First-principles data

Formula & Space group & Theory & Result \\
\hline
PdNiSn & P6̄2m, #189 & DFT-r2SCAN & cell volume 140.8 Å³; number of atoms in the cell 9 \\
Sc₆Si & P3̄m1, #164 & DFT-r2SCAN & cell volume 163.5 Å³; number of formula units Z 1 \\
CaPt₃B & P4mm, #99 & SevenNet-l3i5 (machine-learned potential) & cell volume (Z = 1) 80.67 Å³; volume per atom 16.13 Å³ \\
Mn₅SiB₂ & I4/mcm, #140 & DFT-r2SCAN & cell volume 324.2 Å³; number of atoms in the cell 32 \\
DyInCu₃Au & R3m, #160 & DFT-PBEsol & cell volume (hexagonal axes, 18 atoms) 293.0 Å³; volume per atom 16.28 Å³ \\
SiO₂ & Fddd, #70 & BLYP & cell volume (48 atoms) 689.5 Å³ \\
ThIr₂ & Fd3̄m, #227 & DFT-PBEsol & cell volume (Z = 8) 442.0 Å³ \\
CuIn₃As₂Se₂ & P4̄m2, #115 & DFT-r2SCAN & cell volume 212.4 Å³; number of formula units Z 1 \\